DFT results

At the r2SCAN+U level, KCuP3O9 [P1] shows a μ_Cu of 0.80 Bohr magnetons.
At the r2SCAN+U level, CuMn2O4 [Imma] shows a μ_Cu of -0.16 Bohr magnetons.
At the r2SCAN level, CrZnAl2 [P4/mmm] shows a μ_Cr of 2.99 Bohr magnetons, a μ_Zn of -0.05 Bohr magnetons and a μ_Al of -0.08 Bohr magnetons.
According to r2SCAN, CoNi15Zn4 [P4/mmm] has a μ_Co of 2.16 Bohr magnetons.
According to r2SCAN, Ti6InSn [Pm-3] has a μ_Ti of 0.82 Bohr magnetons and a μ_Sn of -0.05 Bohr magnetons.
At the r2SCAN level, Ba2SrAlSi2 [Ibam] shows a μ_Ba of 0.08 Bohr magnetons and a μ_Sr of 0.06 Bohr magnetons.
At the r2SCAN+rVV10 level, C10H20CuN2O4 [P1] shows a μ_Cu of 0.65 Bohr magnetons.
At the r2SCAN level, Ni9CuGa2 [P4/mmm] shows a μ_Cu of 0.08 Bohr magnetons.
According to r2SCAN+rVV10, K4LaCe3S8 [R-3m] has a μ_Ce of 0.99 Bohr magnetons.
According to r2SCAN+rVV10, C20H12CuN2O4 [C2/c] has a μ_N of 0.06 Bohr magnetons and a μ_Cu of 0.64 Bohr magnetons.
At the r2SCAN+U level, CdCoFeF6 [P4_2nm] shows a μ_Co of -2.64 Bohr magnetons and a μ_Fe of 3.48 Bohr magnetons.
According to r2SCAN, La2Rh [R-3m] has a μ_La of 0.04 Bohr magnetons.
According to r2SCAN, CaRhSbO6 [P-31c] has a μ_Rh of 0.85 Bohr magnetons.
At the r2SCAN+U level, AgCu2NiCl6 [R-3] shows a μ_Cu of -0.31 Bohr magnetons and a μ_Ni of 1.66 Bohr magnetons.
At the r2SCAN level, SrCo2Sb2 [I4/mmm] shows a μ_Co of 1.04 Bohr magnetons.
At the r2SCAN level, HfTiZn4 [F-43m] shows a μ_Hf of 0.42 Bohr magnetons and a μ_Ti of 1.37 Bohr magnetons.
According to r2SCAN+rVV10, Mn3Cr3Te8 [R-3m] has a μ_Cr of 3.29 Bohr magnetons.
According to r2SCAN, Ba3YIr2O9 [P-3m1] has a μ_Ir of 0.65 Bohr magnetons.
According to r2SCAN, RbPuO3(SeO3) [P1] has a μ_Pu of 0.97 Bohr magnetons.
According to r2SCAN, CaSc2Co9 [R-3m] has a μ_Ca of -0.13 Bohr magnetons and a μ_Sc of -0.44 Bohr magnetons.
At the r2SCAN+U level, Cu2CoFe3(PO4)6 [R3] shows a μ_Co of -3.01 Bohr magnetons.
According to r2SCAN+U, NaPu2Cl8 [P-1] has a μ_Pu of 4.26 Bohr magnetons.
According to r2SCAN, CsPdPu2S4 [Cmcm] has a μ_Pd of -0.35 Bohr magnetons and a μ_Pu of 4.62 Bohr magnetons.
According to r2SCAN+rVV10, Pu2BrCl4 [R-3m] has a μ_Pu of 5.17 Bohr magnetons.
According to r2SCAN+U+rVV10, MnI3 [C2/m] has a μ_Mn of 4.38 Bohr magnetons.
According to r2SCAN+U, K2Mn2CrO6 [C2] has a μ_Cr of 2.40 Bohr magnetons.
According to r2SCAN, Mn2Pd8S [P4/mmm] has a μ_Mn of 4.20 Bohr magnetons.
At the r2SCAN+U level, Ra2GdNpO6 [Fm-3m] shows a μ_Gd of 6.83 Bohr magnetons, a μ_Np of 1.85 Bohr magnetons and a μ_O of -0.04 Bohr magnetons.
At the r2SCAN+U level, Rb2TlNpF8 [I-4m2] shows a μ_Np of 1.82 Bohr magnetons.
According to r2SCAN, Mn3Rh4Sn [I4/mmm] has a μ_Rh of 0.48 Bohr magnetons and a μ_Sn of -0.04 Bohr magnetons.
At the r2SCAN+U+rVV10 level, KMoBr6 [C2/c] shows a μ_Mo of 1.27 Bohr magnetons.
At the r2SCAN level, CaY2Ag [P4mm] shows a μ_Ca of 0.07 Bohr magnetons.